formula, symmetry, theory, magnetization M [Bohr magnetons per atom]
B2Be2CSc, I4/mmm, r2SCAN meta-GGA, 0.00
LuAl3O6, R3, r2SCAN meta-GGA, 0.00